## CaAu6Zn3 (P1, no. 1)
r²SCAN results
states at Fermi level with spin-orbit coupling: 0.35 per eV per atom

## LaCo6Sn4 (P-6m2, no. 187)
r²SCAN results
states at Fermi level with spin-orbit coupling: 0.35 per eV per atom